Computed values

r²SCAN predicts that gersdorffite-P213 (NiAsS) has a magnetic moment per formula unit of 0.2 μB.
r²SCAN predicts that IrPdBa2O6 (space group Fm-3m) has a magnetic moment of 0.00 μB/formula unit.
r2SCAN+rVV10 predicts that KCuSe (space group P63/mmc) has a total magnetic moment of 0.00 μB/formula unit.
r²SCAN predicts that perovskite RhLaO3 has a net magnetic moment of 0.00 μB per formula unit.
PBE gives ZnSrB2O5 (space group Ima2) a total spin moment of 0.00 μB/formula unit.
r²SCAN gives Mn2Ni3Y (space group P6/mmm) (remark: another spin order may be lower) a magnetic moment per formula unit of 8.64 μB.
r²SCAN predicts that Ga3CuCo (space group P3m1) has a net moment per formula unit of 0.00 μB.
r²SCAN gives Cu7Se4 (space group C2/m) a magnetic moment of 0.00 μB per formula unit.
r²SCAN gives NiCaSb (space group F-43m) a net moment of 0.00 μB/formula unit.
PBEsol gives VHfO4 (space group P4/mmm) (remark: another spin order may be lower) a total magnetic moment per formula unit of 1.00 μB.
r²SCAN gives Ag4La4O9 (space group Cm) a magnetic moment per formula unit of 0.00 μB.
PBEsol predicts that MnFe4Co4Ni (space group P4mm) (remark: another spin order may be lower) has a total magnetic moment of 14.79 μB per formula unit.
HSE06 predicts that VCa2O3 (space group P-3m1) has a total magnetic moment of 0.00 μB/formula unit.
r²SCAN gives chalcopyrite AlCuSe2 a net magnetic moment of 0.00 μB/formula unit.
r2SCAN+U gives Co3NaO6 (space group C2/m) a total spin moment per formula unit of 0.00 μB.
r²SCAN predicts that Fe2HfSiC (space group Cmcm) has a net magnetisation per formula unit of 0.00 Bohr magnetons.